Calculated properties

| Compound | Space group | Case | Method | Frequency at which the normalised accumulated lattice thermal conductivity reaches 50% [cm⁻¹] | Frequency at which the normalised accumulated lattice thermal conductivity reaches 90% [cm⁻¹] |
|---|---|---|---|---|---|
| MgTi$_2$O$_2$(PO$_4$)$_2$ | P2$_1$/c | at 300 K | r2SCAN | 79 | 234 |